DFT results

According to PBEsol, hafnium titanate (HfTiO4) (Pc) (under uniaxial strain of -0.75% in the [001] direction) (remark: doubtful) has an electron effective mass of 2.96 m₀. According to r2SCAN, InSeI (P3m1) has an electron effective mass of 0.19 m₀.